{"formula": "GaPtCoSc", "sg": "F-43m, #216", "xc": "r2SCAN", "net magnetic moment [μB per formula unit]": 0.00}
{"formula": "Rb2Ti2O5", "sg": "C2/m", "xc": "r²SCAN+U", "total spin moment [μB per formula unit]": 0.00}
{"formula": "CoPrGe", "sg": "P4/nmm, #129", "xc": "r2SCAN", "remark": "4f moments left out", "magnetic moment [μB per formula unit]": 0.00}
{"formula": "Os₂LaGe₂", "sg": "I4/mmm, #139", "xc": "r²SCAN+rVV10", "magnetic moment [μB/formula unit]": 0.00}
{"formula": "CrRb₄Se₃", "sg": "Cc, #9", "xc": "r2SCAN", "net moment [μB per formula unit]": 0.00}
{"formula": "Ag₃Cs₃P₂", "sg": "Cmcm, #63", "xc": "r2SCAN", "net moment [μB per formula unit]": 0.00}
{"formula": "Pt₃K₃Sb₂", "sg": "R-3m, #166", "xc": "r²SCAN+rVV10", "total spin moment [μB per formula unit]": 0.00}
{"formula": "UO₄H₂", "sg": "P2₁/c, #14", "xc": "r²SCAN+rVV10", "magnetic moment per formula unit [μB]": 0.00}
{"formula": "Ti₂Ba₃O₇", "sg": "I4/mmm, #139", "xc": "r²SCAN+U", "total magnetic moment [μB per formula unit]": 0.00}
{"formula": "Ti13O22", "sg": "P-1", "xc": "r²SCAN+U", "magnetic moment [μB per formula unit]": 0.00}
{"formula": "TlTcO4", "sg": "Pnma", "xc": "r²SCAN+rVV10", "magnetic moment [μB/formula unit]": 0.00}
{"formula": "FeSe", "sg": "P63/mmc", "xc": "LDA", "remark": "other calculations of this phase find no net moment", "total magnetic moment per formula unit [μB]": 1.71}
{"formula": "IrMo₂O₆", "sg": "P-3m1, #164", "xc": "OFR2", "remark": "not the ground state", "total spin moment [μB per formula unit]": 3.87}
{"formula": "Sn₆Fe₆Sc", "sg": "P6/mmm, #191", "xc": "PBE", "total spin moment per formula unit [μB]": 0.00}
{"formula": "CrBr₂", "sg": "P-3m1, #164", "xc": "PBE+D3(BJ)", "remark": "another spin order may be lower", "total magnetic moment [μB/formula unit]": 4.00}
{"formula": "Sn₂K₂SbAs", "sg": "Pmc2₁, #26", "xc": "r2SCAN", "net moment [μB/formula unit]": 0.00}